{"formula": "InSiO3", "sg": "P-31m, no. 162", "xc": "MACE-MPA-0 (machine-learned potential)", "shear modulus (VRH average) [GPa]": 53.23, "aggregate Young's modulus Y (VRH) [GPa]": 135.9, "C11 [GPa]": 196.0, "C12 [GPa]": 73.62, "C13 [GPa]": 56.36, "C33 [GPa]": 156.6}
{"formula": "Ba2Co2Ge2C", "sg": "P-1, no. 2", "xc": "DFT-r2SCAN", "K0 [GPa]": 55}
{"formula": "B31 nickel monosilicide", "xc": "DFT-r2SCAN", "mass density [g cm⁻³]": 6.05, "energy relative to competing phases [meV atom⁻¹]": -31, "density of states at the Fermi level [per eV per atom]": 0.25, "experimental value": "density 5.86 g/cm³ (B31 (MnP type))"}
{"formula": "Fe4Co2GeSi", "sg": "P-4m2", "xc": "DFT-r2SCAN", "Co–Si nearest-neighbor distance [Å]": 2.42, "Fe–Co nearest-neighbor distance [Å]": 2.42, "nearest-neighbour Fe–Fe distance [Å]": 2.42, "Fe–Ge nearest-neighbor distance [Å]": 2.45}